| crystal | space group | system | functional | result |
|---|---|---|---|---|
| Cd2 Hg2 S1 Te3(0 1 0) slab | Cm, No. 8 | t_film = 4.5 Å | HSE06 | calculated band-gap energy 2.33 eV |
| ReO3-type ScF₃ | - | - | vdW-DF3-opt2 | C33 247 GPa; C44 18.5 GPa; C66 18.5 GPa |